r²SCAN predicts that TiCa2O4 (space group I4/mmm, No. 139) (remark: has imaginary modes) has a most imaginary phonon frequency of -142 cm-1, a highest phonon frequency of 896 cm-1 and a highest longitudinal phonon frequency at gamma of 824 cm-1.
r²SCAN predicts that Ga2Ti6N (space group P4/mmm, No. 123) (remark: has imaginary modes) has a most imaginary phonon frequency of -72 cm-1 and a highest phonon frequency of 645 cm-1.
r²SCAN gives YKRb2F6 (space group Fm-3m, No. 225) (remark: has imaginary modes) a most imaginary phonon frequency of -92 cm-1 and a highest phonon frequency of 506 cm-1.
r²SCAN predicts that IrPr3O7 (space group Cmcm, No. 63) (remark: has imaginary modes) has a most imaginary phonon frequency of -374 cm-1.
r²SCAN predicts that CaAgO2 (space group Cmmm) (remark: has imaginary modes) has a most imaginary phonon frequency of -108 cm-1.
r²SCAN+U gives bismuth cobaltite (BiCoO3) (space group Pnma, No. 62) (remark: has imaginary modes) a most imaginary phonon frequency of -37 cm-1 and a highest phonon frequency of 605 cm-1.
r²SCAN+rVV10 predicts that AsPO4 (space group P21/m, No. 11) (remark: has imaginary modes) has a most imaginary phonon frequency of -72 cm-1, a highest phonon frequency of 1230 cm-1 and a highest longitudinal phonon frequency at gamma of 1230 cm-1.
r²SCAN predicts that Cr2BaRb2O8 (space group R-3m, No. 166) (remark: has imaginary modes) has a most imaginary phonon frequency of -26 cm-1, a highest phonon frequency of 985 cm-1 and a highest longitudinal phonon frequency at gamma of 984 cm-1.